Simulation summary

amorphous ZrO2, As on Zr's site, mean over sites by HSE (remark: this method failed its lab check; a learned potential made the glass) => transition level above valence band (+1/0) 3.41 eV, transition level below conduction band (+1/0) 1.80 eV, transition level above valence band (0/-1) 1.97 eV, transition level below conduction band (0/-1) 3.24 eV, transition level above valence band (+1/-1) 2.69 eV, transition level below conduction band (+1/-1) 2.52 eV
P4mm BaTiO3(100) on P42/nmc ZrO2(001) by r²SCAN+rVV10 => work of separation 1.51 J/m², shortest distance across 1.92 Å
tetragonal Cd2Zn3O5 (space group I-4m2) by r²SCAN0 => calculated band gap 2.53 eV; vs experiment: Cd0.4Zn0.6O (alloy, wurtzite, P63mc): optical gap 2.95 eV (direct, electrodeposited polycrystalline film, optical transmission)
KCO2H (space group Cmcm) by r²SCAN => volume 13.6 Å³/atom